Calculated properties

Compound	Space group	System	expt.	Method	Remark	Result
Y2Ti6N	P-3m1, no. 164	-	-	DFT (PBEsol)	-	G_H 32.45 GPa; VRH-averaged elastic modulus E 86.13 GPa; elastic stiffness constant C11 108.9 GPa; elastic stiffness constant C12 74.97 GPa; elastic stiffness constant C13 50.81 GPa; elastic stiffness constant C33 182.3 GPa
Sr2CdAl7	P-4m2	-	-	MACE-MPA-0 (machine-learned potential)	-	G_H 28.81 GPa; VRH-averaged elastic modulus E 72.92 GPa; elastic stiffness constant C11 87.07 GPa; elastic stiffness constant C12 23.40 GPa; elastic stiffness constant C13 38.37 GPa; elastic stiffness constant C33 96.29 GPa
ZnRh2Ru	Cmmm, no. 65	-	-	MACE-MPA-0 (machine-learned potential)	-	G_H 97.06 GPa; VRH-averaged elastic modulus E 254.7 GPa; Poisson's ratio from the Hill-averaged bulk and shear moduli 0.312; polycrystalline longitudinal sound velocity 5.690 km/s; transverse elastic wave velocity in the polycrystal 2.975 km/s; Θ_D (elastic) 410.2 K
Al3Ga2InP6	R3, no. 146	lattice fixed to that of InGa2Al3As6	-	DFT (PBEsol)	-	G_H 41.11 GPa; VRH-averaged elastic modulus E 95.86 GPa; elastic stiffness constant C11 107.9 GPa; elastic stiffness constant C12 23.26 GPa; elastic stiffness constant C13 12.36 GPa
Al3Fe4Ge	P4/mmm, no. 123	-	-	PET-OMat-S (machine-learned potential)	-	G_H 86.24 GPa; VRH-averaged elastic modulus E 220.6 GPa; elastic stiffness constant C11 240.8 GPa; elastic stiffness constant C12 128.9 GPa; elastic stiffness constant C13 128.4 GPa; elastic stiffness constant C33 244.1 GPa
AlN	-	-	shear modulus 131 GPa (ceramic, average over several tests, plate impact tests), Young's modulus 350 GPa (hexagonal, ceramic), C11 410 GPa, C12 140 GPa, C13 99 GPa, C33 395 GPa (hexagonal, single crystal, 298 K)	PET-OMAD-S (machine-learned potential)	-	G_H 117.1 GPa; VRH-averaged elastic modulus E 292.1 GPa; elastic stiffness constant C11 370.1 GPa; elastic stiffness constant C12 130.8 GPa; elastic stiffness constant C13 93.82 GPa; elastic stiffness constant C33 362.1 GPa
NbTi3Li2O8	P4332, no. 212	-	-	PET-OMat-S (machine-learned potential)	-	G_H 41.06 GPa; VRH-averaged elastic modulus E 110.0 GPa; elastic stiffness constant C11 150.8 GPa; elastic stiffness constant C12 96.38 GPa; elastic stiffness constant C44 54.13 GPa; Poisson's ratio from the Hill-averaged bulk and shear moduli 0.340
Ti2FeSi2	C2/m, no. 12	-	-	PET-OMat-S (machine-learned potential)	-	G_H 88.76 GPa; VRH-averaged elastic modulus E 224.9 GPa; Poisson's ratio from the Hill-averaged bulk and shear moduli 0.267; polycrystalline longitudinal sound velocity 7.532 km/s; transverse elastic wave velocity in the polycrystal 4.249 km/s; Θ_D (elastic) 583.4 K
Au8Pd3	C2/m, no. 12	-	-	PET-MAD-S 1.6 (machine-learned potential)	-	G_H 28.87 GPa; VRH-averaged elastic modulus E 80.19 GPa; Poisson's ratio from the Hill-averaged bulk and shear moduli 0.389; polycrystalline longitudinal sound velocity 3.072 km/s; transverse elastic wave velocity in the polycrystal 1.310 km/s; Θ_D (elastic) 171.4 K
IrWTa2	Fm-3m, no. 225	-	-	SevenNet-l3i5 (machine-learned potential)	-	G_H 41.84 GPa; VRH-averaged elastic modulus E 119.4 GPa; elastic stiffness constant C11 286.3 GPa; elastic stiffness constant C12 261.4 GPa; elastic stiffness constant C44 88.38 GPa; Poisson's ratio from the Hill-averaged bulk and shear moduli 0.426
YIr3AlB	P63/mmc	-	-	PET-OMat-S (machine-learned potential)	-	G_H 94.79 GPa; VRH-averaged elastic modulus E 245.3 GPa; max. Γ phonon freq. (computed cell) 553.0 cm-1; Poisson's ratio from the Hill-averaged bulk and shear moduli 0.294; polycrystalline longitudinal sound velocity 5.087 km/s; transverse elastic wave velocity in the polycrystal 2.748 km/s
Lu2OS2	P21/c, no. 14	-	-	SevenNet-0 (machine-learned potential)	-	G_H 40.24 GPa; VRH-averaged elastic modulus E 105.1 GPa; Poisson's ratio from the Hill-averaged bulk and shear moduli 0.306; polycrystalline longitudinal sound velocity 4.282 km/s; transverse elastic wave velocity in the polycrystal 2.264 km/s; Θ_D (elastic) 286.5 K
Zr4Ti2AgIn	Pm	-	-	SevenNet-l3i5 (machine-learned potential)	-	G_H 16.46 GPa; VRH-averaged elastic modulus E 46.71 GPa; max. Γ phonon freq. (computed cell) 169.2 cm-1; alloy formation enthalpy from the Pm-3 parent compounds Zr6AgIn and Ti6AgIn 19.63 meV/atom; Poisson's ratio from the Hill-averaged bulk and shear moduli 0.419; polycrystalline longitudinal sound velocity 4.160 km/s
RuCoNi	P3m1	-	-	SevenNet-0 (machine-learned potential)	-	G_H 53.11 GPa; VRH-averaged elastic modulus E 148.8 GPa; elastic stiffness constant C11 405.9 GPa; elastic stiffness constant C12 309.0 GPa; elastic stiffness constant C13 159.4 GPa; elastic stiffness constant C33 288.8 GPa
SnIr3Y3	Cmcm, no. 63	-	-	MACE-MPA-0 (machine-learned potential)	-	G_H 32.17 GPa; VRH-averaged elastic modulus E 87.89 GPa; Poisson's ratio from the Hill-averaged bulk and shear moduli 0.366; polycrystalline longitudinal sound velocity 3.833 km/s; transverse elastic wave velocity in the polycrystal 1.762 km/s; Θ_D (elastic) 210.9 K
CaBaTe2	P4/mmm, no. 123	lattice fixed to that of BaSrTe2	-	PET-OMAD-S (machine-learned potential)	-	G_H 17.47 GPa; VRH-averaged elastic modulus E 42.97 GPa; elastic stiffness constant C11 48.76 GPa; elastic stiffness constant C12 23.09 GPa; elastic stiffness constant C13 7.95 GPa; elastic stiffness constant C33 63.00 GPa
NiCo2Ti3Si3	P3m1, no. 156	-	-	MACE-MPA-0 (machine-learned potential)	-	G_H 46.20 GPa; VRH-averaged elastic modulus E 125.2 GPa; elastic stiffness constant C11 196.6 GPa; elastic stiffness constant C12 114.8 GPa; elastic stiffness constant C13 110.4 GPa; elastic stiffness constant C33 232.7 GPa
Ti4Cu2SbP5	Fmm2, no. 42	-	-	PET-OMAD-S (machine-learned potential)	-	G_H 63.40 GPa; VRH-averaged elastic modulus E 164.0 GPa; max. Γ phonon freq. (computed cell) 350.7 cm-1; alloy formation enthalpy from the P-4m2 parent compounds CuTi2Sb3 and CuTi2P3 74.38 meV/atom; Poisson's ratio from the Hill-averaged bulk and shear moduli 0.293; polycrystalline longitudinal sound velocity 6.239 km/s
RbLiZnS2	I-4m2	-	-	AM05	-	G_H 21.75 GPa; VRH-averaged elastic modulus E 53.60 GPa; elastic stiffness constant C11 80.24 GPa; elastic stiffness constant C12 7.14 GPa; elastic stiffness constant C13 17.99 GPa
Rb2Cd2SbBi	P4mm	-	-	DFT (r2SCAN)	-	G_H 11.09 GPa; VRH-averaged elastic modulus E 28.32 GPa; elastic stiffness constant C11 44.55 GPa; elastic stiffness constant C12 11.41 GPa; elastic stiffness constant C13 12.88 GPa; elastic stiffness constant C33 29.94 GPa
Co8W	I4/mmm, no. 139	-	-	MACE-MPA-0 (machine-learned potential)	-	G_H 115.6 GPa; VRH-averaged elastic modulus E 294.9 GPa; elastic stiffness constant C11 397.7 GPa; elastic stiffness constant C12 89.71 GPa; elastic stiffness constant C13 169.5 GPa; elastic stiffness constant C33 320.9 GPa
Mg4Ta2Pd3Pt3	Pmma	2 + 2 superlattice	-	PET-MAD-S 1.6 (machine-learned potential)	-	G_H 52.81 GPa; VRH-averaged elastic modulus E 138.4 GPa; Poisson's ratio from the Hill-averaged bulk and shear moduli 0.310; polycrystalline longitudinal sound velocity 4.012 km/s; transverse elastic wave velocity in the polycrystal 2.105 km/s; Θ_D (elastic) 279.1 K
PoSe2	R-3m, no. 166	-	-	rev-vdW-DF2	-	G_H 15.31 GPa; VRH-averaged elastic modulus E 39.07 GPa; elastic stiffness constant C11 70.62 GPa; elastic stiffness constant C12 21.83 GPa; elastic stiffness constant C13 16.19 GPa
Hg4CdSSe4	Imm2, no. 44	-	-	DFT (PBEsol)	-	G_H 14.58 GPa; VRH-averaged elastic modulus E 40.09 GPa; Poisson's ratio from the Hill-averaged bulk and shear moduli 0.374; polycrystalline longitudinal sound velocity 3.112 km/s; transverse elastic wave velocity in the polycrystal 1.395 km/s; Θ_D (elastic) 154.3 K
HgZn2Te3	P1, no. 1	-	-	Stillinger-Weber (force field)	-	G_H 14.10 GPa; VRH-averaged elastic modulus E 39.30 GPa; Poisson's ratio from the Hill-averaged bulk and shear moduli 0.394; polycrystalline longitudinal sound velocity 3.404 km/s; transverse elastic wave velocity in the polycrystal 1.424 km/s; Θ_D (elastic) 157.1 K
HgPb3Se3Te	R3m, no. 160	-	-	GFN1-xTB (tight binding)	doubtful: the cell is unstable against strain in DFT	G_H 39.72 GPa; VRH-averaged elastic modulus E 103.3 GPa; elastic stiffness constant C11 129.6 GPa; elastic stiffness constant C12 48.49 GPa; elastic stiffness constant C13 75.33 GPa; elastic stiffness constant C33 122.8 GPa
Ga4V2Mg	I4/mmm, no. 139	-	-	PET-OMAD-S (machine-learned potential)	-	G_H 57.91 GPa; VRH-averaged elastic modulus E 148.2 GPa; elastic stiffness constant C11 158.0 GPa; elastic stiffness constant C12 104.4 GPa; elastic stiffness constant C13 70.82 GPa; elastic stiffness constant C33 200.1 GPa
Sc2Ba2O5	C2/m, no. 12	-	-	MACE-MPA-0 (machine-learned potential)	-	G_H 40.21 GPa; VRH-averaged elastic modulus E 102.4 GPa; Poisson's ratio from the Hill-averaged bulk and shear moduli 0.273; polycrystalline longitudinal sound velocity 5.190 km/s; transverse elastic wave velocity in the polycrystal 2.901 km/s; Θ_D (elastic) 372.7 K
HgMgS2	Cm, no. 8	-	-	MACE-MPA-0 (machine-learned potential)	-	G_H 17.07 GPa; VRH-averaged elastic modulus E 46.12 GPa; Poisson's ratio from the Hill-averaged bulk and shear moduli 0.351; polycrystalline longitudinal sound velocity 3.947 km/s; transverse elastic wave velocity in the polycrystal 1.890 km/s; Θ_D (elastic) 216.1 K
Pb2SnSiO8	Immm, no. 71	-	-	SevenNet-l3i5 (machine-learned potential)	doubtful: the cell is unstable against strain in DFT	G_H 56.35 GPa; VRH-averaged elastic modulus E 149.8 GPa; Poisson's ratio from the Hill-averaged bulk and shear moduli 0.329; polycrystalline longitudinal sound velocity 5.362 km/s; transverse elastic wave velocity in the polycrystal 2.708 km/s; Θ_D (elastic) 390.4 K
LiBaInSb2	I-4m2	-	-	MACE-MPA-0 (machine-learned potential)	-	G_H 10.69 GPa; VRH-averaged elastic modulus E 28.39 GPa; elastic stiffness constant C11 52.19 GPa; elastic stiffness constant C12 14.52 GPa; elastic stiffness constant C13 18.34 GPa; elastic stiffness constant C33 40.54 GPa
Y4Ga2O	I4/mmm	-	-	MACE-MPA-0 (machine-learned potential)	-	G_H 37.39 GPa; VRH-averaged elastic modulus E 95.36 GPa; elastic stiffness constant C11 139.4 GPa; elastic stiffness constant C12 47.96 GPa; elastic stiffness constant C13 45.74 GPa; elastic stiffness constant C33 91.95 GPa